Computed values

formula  space group  system  theory  result
LaWB4  Pbam  temperature: 300  HSE06  phonon thermal conductivity in the direction of highest conductivity at room temperature from HSE06 Boltzmann transport calculations 54.18 W m⁻¹ K⁻¹; isotopically pure mean κL at room temperature (HSE06, BTE) 38.05 W m⁻¹ K⁻¹; relative contribution of four-phonon processes to the scattering of heat-carrying modes at room temperature, from the Boltzmann transport equation with HSE06 1.9 %; HSE06 BTE mean free path Λ50 at 50% thermal conductivity accumulation at room temperature 233.6 nm; BTE-calculated a-axis lattice thermal conductivity κL at room temperature at the HSE06 level 30.09 W m⁻¹ K⁻¹; κ_lat along the b axis at room temperature from the phonon Boltzmann equation in HSE06 25.25 W m⁻¹ K⁻¹
Ba2La2MgTi3O12  P1  temperature: 300  HSE06  phonon thermal conductivity in the direction of highest conductivity at room temperature from HSE06 Boltzmann transport calculations 1.85 W m⁻¹ K⁻¹; isotopically pure mean κL at room temperature (HSE06, BTE) 1.66 W m⁻¹ K⁻¹; relative contribution of four-phonon processes to the scattering of heat-carrying modes at room temperature, from the Boltzmann transport equation with HSE06 14.9 %; HSE06 BTE mean free path Λ50 at 50% thermal conductivity accumulation at room temperature 8.8 nm; BTE-calculated a-axis lattice thermal conductivity κL at room temperature at the HSE06 level 1.60 W m⁻¹ K⁻¹; κ_lat along the b axis at room temperature from the phonon Boltzmann equation in HSE06 1.54 W m⁻¹ K⁻¹
wolframite-type ScNbO4  -  -  HSE06  phonon thermal conductivity in the direction of highest conductivity at room temperature from HSE06 Boltzmann transport calculations 10.83 W m⁻¹ K⁻¹